| Formula | Space group | Functional | Result |
|---|---|---|---|
| Zr2ZnSi | Amm2, no. 38 | DFT-r2SCAN | energy above the convex hull 41 meV per atom; cohesive energy 5.06 eV/atom; DOS(EF) 0.56 per eV per atom; unenhanced Sommerfeld coefficient γ 5.28 mJ/(mol K²); crystallographic density Dx 6.23 g/cc |
| Pb2OClF | Cmme, no. 67 | DFT-r2SCAN | Cv (T = 50 K) 49.5 J/(mol K); Cv (T = 100 K) 82.0 J/(mol K); Cv (T = 200 K) 107.0 J/(mol K); Cv (T = 298 K) 115.5 J/(mol K); Cv (T = 600 K) 122.5 J/(mol K); Cv (T = 1000 K) 124.0 J/(mol K) |